Calculated properties

We ran DFT-r2SCAN on NbRuP (Pnma) and found that its energy of formation is -0.93 eV per atom.
We ran r2SCAN+rVV10 on Ca$_3$VN$_3$ (001) on a GaP (110) substrate and found that its work of separation is 1.38 J/m², its shortest distance across is 2.09 Å and its interface dipole is -1.76 eV.
When BaSe$_3$ (100) on a hexagonal CdS (0001)A substrate is calculated with r2SCAN+rVV10, the work of separation is 0.826 J/m², the shortest distance across is 2.66 Å and the interface dipole is -0.570 eV.
We ran DFT-r2SCAN on Cr$_4$Rh$_3$Ir$_2$ (C2/m) and found that its plasma frequency is 2.99 eV, its rms Fermi velocity is 2.36 ×10⁵ m/s, its resistivity times mean free path is 14.6 ×10⁻¹⁶ Ω m², its lowest plasma frequency is 2.53 eV, its highest plasma frequency is 3.66 eV and its resistivity times mean free path along best axis is 10.0 ×10⁻¹⁶ Ω m².
We ran DFT-r2SCAN on Y$_2$Ru$_3$Al (P6$_3$/mmc) and found that its magnetisation is 0.23 T and its spin polarisation at Fermi level is -4 %.
We ran r2SCAN+rVV10 on Mn$_2$FeIr$_2$CoAl$_2$ (P$\bar{4}$m2) and found that its net moment is 1.38 μB per atom.
We ran HSE06 + spin-orbit coupling on conduction electrons in BaHfN$_2$ (P4/nmm) and found that its Seebeck coefficient at 300 K (doping 1e+18 per cm³) is -456 μV/K, its Seebeck coefficient at 300 K (doping 1e+19 per cm³) is -258 μV/K, its Seebeck coefficient at 300 K (doping 1e+20 per cm³) is -75 μV/K and its Seebeck coefficient at 300 K (doping 1e+21 per cm³) is -31 μV/K.
We ran DFT-r2SCAN on LaSc$_2$Ir$_2$ (I4/mmm) and found that its mean Bader charge (La) is 1.54 e, its mean Bader charge (Sc) is 1.44 e and its mean Bader charge (Ir) is -2.21 e.